{"formula": "HfV2", "sg": "I4122", "case": "(110)-oriented surface, top layer a half-occupied layer of Hf, then 2 V", "xc": "r2SCAN", "tensile surface stress τ averaged over in-plane directions [N/m]": 0.5}
{"formula": "RuOF3", "sg": "P212121", "xc": "r2SCAN", "energy above the hull (EAH) [meV atom⁻¹]": 0.0, "crystal binding energy relative to isolated atoms [eV atom⁻¹]": 4.06, "density ρ [g/cc]": 4.80}
{"formula": "Cu2CdSiTe2S2", "sg": "Fmm2", "case": "fluorine atom occupying a sulfur lattice site (F_{S}), in the growth that favours it most", "xc": "r2SCAN with HSE06 band edges", "E_f(q = +1, E_F = E_VBM) [eV]": 0.62, "E_f(q = 0, E_F = E_VBM) [eV]": 1.77, "E_f(q = -1, E_F = E_VBM) [eV]": 3.40}
{"formula": "La2Au", "sg": "Pnma", "xc": "Meep, on r2SCAN", "polarization extinction ratio (PER) of the wire grid at 248 nm [dB]": 19.8, "wire-grid polarizer transmittance at 248 nm [%]": 43}
{"formula": "Sc2Pd8Si", "sg": "Immm", "xc": "r2SCAN", "lightness (L*)": 77, "colour parameter a*": 1, "b* (CIELAB color)": -1, "CIE 1976 a,b chroma": 2}
{"formula": "Cs2RuO2F4", "sg": "C2/m", "xc": "r2SCAN + spin-orbit coupling", "valence-band spin splitting Δ_v [meV]": 0.00, "valence-band linear Rashba/Dresselhaus spin-splitting coefficient [eV Å]": 0.00, "conduction band spin-splitting energy [meV]": 0.00, "k-linear conduction-band spin-splitting coefficient [eV Å]": 0.00}
{"formula": "C2/m TaSb2(001) on top of R-3 CaPtF6(01-12)", "xc": "r2SCAN+rVV10", "remark": "this method failed a lab check: work of separation", "W_sep [J m-2]": 3.09}
{"formula": "MgPdPt2O6", "sg": "Cmmm", "xc": "r2SCAN + spin-orbit coupling", "remark": "The undoped crystal's own electrons and holes change the coefficient by 10 μV/K or more up to 10¹⁹ per cm³ at 900 K, and the second set's often at heavier doping and lower temperature too. Those values hang on the gap, and on giving electrons and holes the same relaxation time. r2SCAN usually makes a gap too narrow. HSE06 gives these bands a gap of 2.18 eV", "intrinsic σ/τ at 600 K [×10¹⁸ per Ω m s]": 0.0011, "intrinsic σ/τ at 900 K [×10¹⁸ per Ω m s]": 0.044}